First-principles data

Crystal, Space group, Functional, Result
MgBe4CdTe6, P3, optPBE-vdW, cell volume 322.9 Å³; number of formula units Z 1
Mn3GeC, I4/mcm, r2SCAN meta-GGA, cell volume 232.6 Å³; number of formula units Z 4
Al₆P₃As₂Sb, No. 156, PW91, cell volume (12 atoms) 282.1 Å³
Sn₄AuP₂, No. 12, r²SCAN+rVV10, cell volume (Z = 2) 342.2 Å³
AlBN2, P-4m2, PET-OMat-S (machine-learned potential), cell volume (4 atoms) 32.81 Å³
Pd₂LaGe₂, No. 139, DFT (PBE), cell volume 198.2 Å³; number of atoms in the cell 10
Nb₃HfS₈, No. 164, PBE+D3(BJ), cell volume 227.4 Å³; number of formula units Z 1; volume per atom 18.95 Å³
CsKRb2Mg4Bi4, I4mm, AM05, cell volume 870.9 Å³; number of formula units Z 2; volume per atom 36.29 Å³
PtCu₂, No. 63, HSE06 hybrid DFT, cell volume 158.1 Å³; number of atoms in the cell 12
VTiB₂, No. 38, TM, cell volume (Z = 2) 77.44 Å³; volume per atom 9.680 Å³
Ga₂Mn, No. 123, r2SCAN meta-GGA, cell volume 48.09 Å³; number of atoms in the cell 3; volume per atom 16.03 Å³
AlBNP, No. 12, rev-vdW-DF2, cell volume (Z = 4) 205.0 Å³